Simulation summary

[LDA (VWN)] hexagonal MoP, ε_[0001] = +1.6%, uniaxial: resistivity times mean free path, ρλ (in the basal plane) = 12.57 10⁻¹⁶ Ω m², resistivity times mean free path, ρλ (along c) = 8.926 10⁻¹⁶ Ω m²